Simulation summary

r2SCAN+D3(BJ) run on BaBi2F12 (barium bismuth fluoride) (space group P-1), 2D sheet, 2 layers thick (remark: doubtful) finished: harmonic mean of the directional hole effective masses = 7.043 m0
PBEsol run on PtPd2Y3Li3Si3 (space group Imm2) (remark: doubtful) finished: harmonic mean of the directional hole effective masses = 0.289 m0
SCAN run on TiSi2C3 (space group P3m1) finished: harmonic mean of the directional hole effective masses = 0.771 m0
PBEsol run on Cs2NaYbI6 (cesium sodium ytterbium iodide) (space group Fm-3m) (remark: doubtful) finished: harmonic mean of the directional hole effective masses = 0.928 m0
r2SCAN run on HgSn2O2Cl2 (space group C2/m) finished: harmonic mean of the directional hole effective masses = 1.167 m0, ω_max(Γ) of the simulation cell = 510.8 cm⁻¹
TASK run on Li2SrSe2 (space group P-3m1) finished: harmonic mean of the directional hole effective masses = 0.652 m0
PBEsol run on In2BrCl (space group Pmmn), 2/2 superlattice (remark: doubtful) finished: harmonic mean of the directional hole effective masses = 0.251 m0
PBEsol run on InAl5P6 (indium aluminum phosphide) (space group C222) finished: harmonic mean of the directional hole effective masses = 0.365 m0, G_VRH = 42.97 GPa, modulus of elasticity (Hill average) = 110.0 GPa, Poisson's ratio (Voigt–Reuss–Hill average) = 0.280, H_V (empirical estimate) = 6.488 GPa
MVS run on CdPbSSe (space group P3m1) finished: harmonic mean of the directional hole effective masses = 0.948 m0
r2SCAN run on SnAu2SrSe2S2 (space group C2) (remark: doubtful: it relaxed to a cell whose proportions differ from the given one's by over 8%) finished: harmonic mean of the directional hole effective masses = 0.782 m0, SrAu2SnSe4–SrAu2SnS4 mixing energy (I222 endmembers as reference) = -1.179 meV/atom
SCAN+rVV10 run on ScGa3C3 (scandium gallium carbide) (space group P63/mmc) finished: harmonic mean of the directional hole effective masses = 0.360 m0
r2SCAN+D3(BJ)-ATM run on K2NaAg3Sb2 (space group R-3m) finished: harmonic mean of the directional hole effective masses = 0.726 m0